| Crystal | Space group | measured | Theory | Result |
|---|---|---|---|---|
| wurtzite GaN | P63mc | zone-centre LO phonon 743 cm⁻¹ (wurtzite, E1), Debye temperature 600 K (298 K) | r2SCAN | maximum phonon frequency 739 1/cm; highest zone-centre LO frequency 739 1/cm; centroid of the phonon DOS 421 1/cm; ΘD from the first moment of the phonon DOS 808 K; maximum phonon gap width Δω_max 188 1/cm; energy of zero-point lattice vibrations 78.4 meV per atom |
| orthorhombic Ca2TaWN5 | Cmc2_1, #36 | - | r2SCAN | maximum phonon frequency 959 1/cm; highest zone-centre LO frequency 939 1/cm |
| double perovskite Sr2NiMoO6 | I4/m, #87 | - | r²SCAN+U | maximum phonon frequency 819 1/cm; centroid of the phonon DOS 322 1/cm; ΘD from the first moment of the phonon DOS 617 K; maximum phonon gap width Δω_max 103 1/cm; energy of zero-point lattice vibrations 59.9 meV per atom; isochoric specific heat capacity (298 K) 0.467 J g⁻¹ K⁻¹ |
| Sr2CrOsO6 | R-3 | - | r²SCAN+U | maximum phonon frequency 818 1/cm; centroid of the phonon DOS 330 1/cm; ΘD from the first moment of the phonon DOS 634 K; maximum phonon gap width Δω_max 142 1/cm; energy of zero-point lattice vibrations 61.4 meV per atom; isochoric specific heat capacity (298 K) 0.384 J g⁻¹ K⁻¹ |
| NaSmSe2 | R-3m | - | r²SCAN+rVV10 | maximum phonon frequency 219 1/cm; highest zone-centre LO frequency 219 1/cm; centroid of the phonon DOS 129 1/cm; ΘD from the first moment of the phonon DOS 248 K; maximum phonon gap width Δω_max 0 1/cm; energy of zero-point lattice vibrations 24.0 meV per atom |
| cubic ordered W0.875Mo0.125 | Im-3m, #229 | - | r2SCAN | maximum phonon frequency 249 1/cm; centroid of the phonon DOS 168 1/cm; ΘD from the first moment of the phonon DOS 322 K; maximum phonon gap width Δω_max 9 1/cm; energy of zero-point lattice vibrations 31.2 meV per atom; isochoric specific heat capacity (298 K) 0.136 J g⁻¹ K⁻¹ |
| RbNa5Be8O11 | P-1 | - | r2SCAN | maximum phonon frequency 1133 1/cm; highest zone-centre LO frequency 1133 1/cm; centroid of the phonon DOS 470 1/cm; ΘD from the first moment of the phonon DOS 901 K; maximum phonon gap width Δω_max 0 1/cm; energy of zero-point lattice vibrations 87.3 meV per atom |
| pyrochlore Gd2Ti2O7 | - | - | r2SCAN | maximum phonon frequency 794 1/cm; centroid of the phonon DOS 332 1/cm; ΘD from the first moment of the phonon DOS 637 K; maximum phonon gap width Δω_max 85 1/cm; energy of zero-point lattice vibrations 61.8 meV per atom; isochoric specific heat capacity (298 K) 0.413 J g⁻¹ K⁻¹ |
| monoclinic AgV(SO4)2 | C2/m, #12 | - | r²SCAN+U | maximum phonon frequency 1279 1/cm; highest zone-centre LO frequency 1277 1/cm; centroid of the phonon DOS 482 1/cm; ΘD from the first moment of the phonon DOS 924 K; maximum phonon gap width Δω_max 178 1/cm; energy of zero-point lattice vibrations 89.6 meV per atom |
| MoO3-II | P2_1/m, #11 | MoO3 (Pnma): Debye temperature 340 K (calorimetric, specific heat) | r²SCAN+rVV10 | maximum phonon frequency 1061 1/cm; highest zone-centre LO frequency 1061 1/cm; centroid of the phonon DOS 414 1/cm; ΘD from the first moment of the phonon DOS 794 K; energy of zero-point lattice vibrations 77.0 meV per atom |
| Ba2OsH6 | Fm-3m | - | r2SCAN | maximum phonon frequency 1857 1/cm; centroid of the phonon DOS 727 1/cm; ΘD from the first moment of the phonon DOS 1395 K; maximum phonon gap width Δω_max 678 1/cm; energy of zero-point lattice vibrations 135.2 meV per atom; isochoric specific heat capacity (298 K) 0.244 J g⁻¹ K⁻¹ |
| marcasite RuP2 | - | - | r2SCAN | maximum phonon frequency 507 1/cm; centroid of the phonon DOS 309 1/cm; ΘD from the first moment of the phonon DOS 592 K; maximum phonon gap width Δω_max 0 1/cm; energy of zero-point lattice vibrations 57.4 meV per atom; isochoric specific heat capacity (298 K) 0.378 J g⁻¹ K⁻¹ |